First-principles data

Hf₀.₅₁Ba₀.₂₈Ti₀.₂₁O₁.₇₂ glass by r²SCAN+rVV10 (remark: a learned potential made the glass) -> κ_min (Cahill-Pohl, 300 K) 0.73 W/m-K, Cahill-Pohl minimum thermal conductivity at high temperature 0.78 W/m-K, longitudinal wave velocity 4.18 km s⁻¹, transverse speed of sound 2.15 km s⁻¹
Ag1 F6 Ti1 in No. 2 by r2SCAN (remark: without LO-TO splitting) -> highest phonon wavenumber at q = 0 (without LO–TO splitting) 629 1/cm